Computed values

A complex of an O vacancy defect and H in an interstitial position in m-HfO2 was studied in HSE06 (remark: the atom fills the vacancy), where its binding energy E_b (energy cost of separating the pair) for Vac_{O}⁰ + H_{i}⁺ ⇌ (Vac_{O}–H_{i})⁺ equals 2.89 eV. Within r²SCAN, chalcopyrite-type NaPN2 is found to have a CBM effective mass of 0.90 m0. Within r2SCAN+rVV10, CrNb2Se4 [P-3m1] is found to have a crystal density of 6.69 g/cm^3, an E_hull (compound itself excluded from the hull) of 96 meV/atom, an E_coh per atom of 4.91 eV atom⁻¹ and a density of states at the Fermi energy of 0.36 per eV per atom. H6 Hf4 O5 [P21/m, No. 11] was studied in r²SCAN, where its modulus of rigidity equals 108 GPa and its modulus of elasticity in tension equals 274 GPa. B4 C1 Cl6 O1 [R3m, No. 160] (at 1.5 GPa) was studied in r2SCAN+D3(BJ), where its wavenumber of the lowest-lying optical phonon at the Brillouin zone centre (negative if imaginary) equals 40.09 1/cm. Within r²SCAN, Ca2 Pd3 Si5 [Ibam, No. 72] is found to have a mean Ca Bader volume of 13.0 Å3, a mean Pd Bader volume of 20.9 Å3 and a mean Si Bader volume of 16.7 Å3. Within r2SCAN+rVV10, BaAg3Sb2 [C2/m] is found to have a reflectivity (450 nm) of 47 %, a reflectivity (550 nm) of 45 %, a reflectivity (633 nm) of 42 % and a reflectivity (650 nm) of 42 %. Ni9 Sb10 Ti10 [P1, No. 1] was studied in r²SCAN, where its net magnetization equals 0.00 μB per atom.